DFT results

Crystal; Space group; Case; Functional; dS/dΩ of the strongest Raman line within 120–400 cm⁻¹ [10⁻⁹ per cm and steradian]; Combined scattering efficiency of all Raman peaks from 120 to 400 cm⁻¹ (longitudinal optical phonons omitted) [10⁻⁹ per cm and steradian]; Area of the most intense Raman band in the 120–400 cm⁻¹ range as a percentage of the full-spectrum area [%]; Highest zone-centre vibrational wavenumber excluding the longitudinal-optical (LO) shift [cm⁻¹]
tetragonal KTh₂V₃O₁₂; I4₁/a, #88; window: 120 400; DFT (r2SCAN); 252.3; 787.8; 15; 925